Calculated properties

## NiAl (Pmmn)
SevenNet-0 (machine-learned potential) results
energy relative to the CsCl type structure: 24.97 meV/atom

## AgNO$_{2}$ (Imm2)
r²SCAN+rVV10 results
field gradient Vzz (O): -17.9 ×10²¹ V/m²
field gradient's asymmetry (O): 0.73
quadrupole coupling size (O): 11.1 MHz
highest NQR line (O): 3.06 MHz

## ordered GaAs$_{0.8}$Sb$_{0.2}$ (Imm2)
PET-OMAD-S (machine-learned potential) results
shear modulus (Hill average): 36.17 GPa
Young's modulus (Hill average): 90.32 GPa
Poisson's ratio (Hill average): 0.248
Vickers hardness (empirical estimate): 5.462 GPa
longitudinal speed of sound in a polycrystal: 4.484 km/s
transverse speed of sound in a polycrystal: 2.594 km/s

## Sc5Si2Sb (I4/mcm)
r2SCAN results
net magnetic moment: 0.28 μB/atom

## Pnma Ca2SiO4(010) on R-3 MnTiO3(01-12)
r²SCAN+rVV10 results
work of separation: 1.54 J/m²
shortest distance across: 1.90 Å
interface dipole: -1.17 eV

## C$_{14}$H$_{16}$S$_{4}$ (P$\bar{1}$)
r²SCAN+rVV10 results
energy above hull: 156 meV/atom
cohesive energy: 4.63 eV/atom
density: 1.56 g/cm³

## Pb$_{3}$Sb$_{8}$ (R$\bar{3}$m)
r²SCAN+rVV10 results
mean ε2 of the transitions between bands from 800 to 2500 nm: 77.8
mean absorption of a small sphere in water from 700 to 1350 nm: 1.9 μm² per μm³
mean absorption of a small sphere in water from 400 to 700 nm: 7.0 μm² per μm³

## Co$_{5}$Ni$_{2}$Ga (Amm2)
r2SCAN results
density of states within about 0.4 eV of the Fermi level: 0.789 states/eV per atom
spin polarisation near the Fermi level: -60.50 %
largest spin moment on one atom: 1.978 μB

## TlTaS$_{2}$ (P6$_{3}$/mmc)
HSE06 results
theoretical band gap with spin-orbit coupling: 0.00 eV

## cubic Y$_{2}$O$_{3}$, Mg in an interstitial position, in the growth that favours it most
r²SCAN with HSE06 band edges results
formation energy with Fermi level at valence band top (charge +2): -5.80 eV
formation energy with Fermi level at valence band top (charge 0): 3.99 eV

## K3CuP2S7 (P21/c)
r²SCAN+rVV10 results
shear modulus: 7.2 GPa
Young's modulus: 19.6 GPa
Poisson ratio: 0.35
density: 2.43 g/cm³
hydrostatic bulk modulus: 21.7 GPa
universal anisotropy index: 6.4

## BaMg$_{5}$As$_{4}$ (P$\bar{3}$m1), Cr replacing Mg, site 2d at 1/3 2/3 0.21
r²SCAN with HSE06 band edges results
transition level above valence band (+2/+1): 0.19 eV
transition level below conduction band (+2/+1): 1.19 eV
transition level above valence band (+1/0): 0.47 eV
transition level below conduction band (+1/0): 0.92 eV
transition level above valence band (0/-1): 0.85 eV
transition level below conduction band (0/-1): 0.53 eV

## MnRu$_{2}$Bi (Fm$\bar{3}$m)
SevenNet-0 (machine-learned potential) results
bulk modulus: 185 GPa

## CdIn$_{2}$SnAs$_{4}$ (I$\bar{4}$2m), valence-band holes
HSE06 with spin–orbit coupling results
Seebeck coefficient at 300 K (doping 1e+18 per cm³): 414 μV/K
Seebeck coefficient at 300 K (doping 1e+19 per cm³): 233 μV/K
Seebeck coefficient at 300 K (doping 1e+20 per cm³): 94 μV/K
Seebeck coefficient at 300 K (doping 1e+21 per cm³): 38 μV/K

## Se$_{2}$S (C2), S monovacancy
DD-RSH-CAM results
remark: From another starting structure this defect rearranged the whole cell, so a lower form exists, its energies are upper limits, and its levels may be wrong
transition level above valence band (+1/0): 0.68 eV
transition level below conduction band (+1/0): 1.58 eV
transition level above valence band (0/-1): 0.97 eV
transition level below conduction band (0/-1): 1.29 eV
transition level above valence band (-1/-2): 1.69 eV
transition level below conduction band (-1/-2): 0.57 eV

## cubic NaBr (100)/cubic KMnF$_{3}$ (100) heterojunction
r²SCAN+rVV10 with HSE06 band edges results
valence offset (film less substrate): 0.113 eV
conduction offset (film less substrate): 0.374 eV